Simulation summary

K4Mo5O15(SeO3)2·2H2O [#5] | DFT (r2SCAN) | hull distance: 2 meV/atom | E_coh per atom: 4.74 eV/atom | density ρ: 3.51 g/cm³
Rb2ScPu3O12 [C2/m] | r²SCAN+U | hull distance: 101 meV/atom | density ρ: 5.91 g/cm³